r²SCAN run on Y2Au2Pb (space group P42/mnm) finished: electric field gradient Vzz at Pb = 9.11 ×10²¹ V/m², quadrupole asymmetry parameter for lead = 0.00
r²SCAN run on K3Mo2O7Br (space group P63/mmc) finished: electric field gradient Vzz at Mo = -0.069 ×10²¹ V/m², quadrupole asymmetry parameter for molybdenum = 0.00, unsigned quadrupole coupling constant (QCC) of Mo = 0.037 MHz, maximum molybdenum nuclear quadrupole resonance (NQR) frequency = 0.011 MHz, electric field gradient Vzz at Br = 0.65 ×10²¹ V/m², quadrupole asymmetry parameter for bromine = 0.00
r²SCAN run on CaAu2Sn2 (space group P4/nmm) finished: electric field gradient Vzz at Ca = 0.78 ×10²¹ V/m², quadrupole asymmetry parameter for calcium = 0.00, unsigned quadrupole coupling constant (QCC) of Ca = 0.769 MHz, maximum calcium nuclear quadrupole resonance (NQR) frequency = 0.165 MHz
r²SCAN run on ZrIr4Zn2Sn (space group P4/mmm) finished: electric field gradient Vzz at Zr = -2.11 ×10²¹ V/m², quadrupole asymmetry parameter for zirconium = 0.00, unsigned quadrupole coupling constant (QCC) of Zr = 8.96 MHz, maximum zirconium nuclear quadrupole resonance (NQR) frequency = 2.69 MHz, electric field gradient Vzz at Sn = -2.42 ×10²¹ V/m², quadrupole asymmetry parameter for tin = 0.00